Simulation summary

- CsYbCl3 in No. 221: r2SCAN+rVV10 shifted to the HSE06 gap long-wavelength index of refraction 1.72, high-frequency dielectric constant ε∞ 2.97, index of refraction at 589 nm 1.77, Abbe value 18, direct absorption edge (α = 1 μm⁻¹) 3.31 eV, computed absorption onset relative to the band gap 0.21 eV
- Sn3TeSe3 in No. 11: HSE06 computed energy band gap 0.00 eV
- Pd(111) [Fm-3m] on top of Ba3P2O8(0001) [R-3m]: r2SCAN+rVV10 (remark: this method failed a lab check: work of separation) work of separation W_sep 0.653 J/m^2
- NaCuZrS3 in No. 63: r2SCAN + spin-orbit coupling (remark: The undoped crystal's own electrons and holes change the coefficient by 10 μV/K or more up to 10¹⁸ per cm³ at 600 K and up to 10¹⁹ at 900 K, and the second set's often at heavier doping and lower temperature too. Those values hang on the gap, and on giving electrons and holes the same relaxation time. r2SCAN usually makes a gap too narrow. HSE06 gives these bands a gap of 1.40 eV) intrinsic a-axis conductivity per unit relaxation time (σa/τ) at T = 600 K 0.015 ×10¹⁸ per Ω m s, intrinsic a-axis conductivity per unit relaxation time (σa/τ) at T = 900 K 0.32 ×10¹⁸ per Ω m s, relaxation-time-normalized electrical conductivity of the undoped crystal parallel to the b axis at 600 K 0.00034 ×10¹⁸ per Ω m s, relaxation-time-normalized electrical conductivity of the undoped crystal parallel to the b axis at 900 K 0.0053 ×10¹⁸ per Ω m s, σcc/τ at zero doping and T = 600 K 0.0026 ×10¹⁸ per Ω m s, σcc/τ at zero doping and T = 900 K 0.059 ×10¹⁸ per Ω m s